DFT results

| crystal | symmetry | method | remark | net moment [μB/formula unit] |
|---|---|---|---|---|
| Ca2Sb | I4/mmm, no. 139 | DFT (PBE) | - | 0.00 |
| Y2Te4O11 | C2/c | DFT (r2SCAN) | - | 0.00 |
| Ti3Nb2Mn7 | P-3m1, no. 164 | DFT (r2SCAN) | the magnetic order is undecided | 2.87 |
| CoFe4F15 | P21/m | r2SCAN+U | - | 0.00 |
| Mg3FeO4 | Pm-3m, no. 221 | r2SCAN+U | the magnetic order is undecided | 0.00 |
| cesium bismuth bromide perovskite | - | HSE06+D3 | - | 0.00 |
| MoSn2S6 | C2/m, no. 12 | optB88-vdW | another spin order may be lower | 0.65 |
| Co3NiSn2 | P2_1/m, no. 11 | DFT (r2SCAN) | - | 0.00 |
| Mn2Co3Si | Cmmm, no. 65 | DFT (PBEsol) | - | 9.00 |
| Li3Ni2TiO6 | C2/m, no. 12 | r2SCAN+U | - | 0.00 |
| LiTm2PS2 | P-3m1, no. 164 | DFT (r2SCAN) | 4f moments left out | 0.00 |
| Ce2NpHfN4 | P2/m, no. 10 | DFT (r2SCAN) | - | 0.00 |
| GdRu | Pm-3m, no. 221 | DFT (r2SCAN) | - | 7.1 |
| RbGeBr3 | R3m | optB86b-vdW | - | 0.00 |
| barium gadolinium niobate | I4/m, no. 87 | HSEsol | - | 7.0 |
| nickel monoboride | P6_3/mmc, no. 194 | DFT (r2SCAN) | - | 0.00 |
| ZrCl | R-3m | r2SCAN+D4 | - | 0.00 |
| In5S5Br | Pmn2_1, no. 31 | r2SCAN+rVV10 | - | 0.00 |
| Ta2NO7 | C2/m | r2SCAN+rVV10 | - | 1.0 |
| Zr3Mn2Ga6 | Pmmn, no. 59 | DFT (PBE) | other calculations of this phase find no net moment | 3.86 |
| Pd7InPo2 | I4/mmm | DFT (r2SCAN) | - | 0.00 |
| Sr2IrRuFe2Pb4 | C222 | DFT (r2SCAN) | another spin order may be lower | 5.99 |
| Ca3H2S2 | R-3m, no. 166 | DFT (r2SCAN) | - | 0.00 |
| Na2SrCdSb2 | Pmn2_1, no. 31 | DFT (r2SCAN) | - | 0.00 |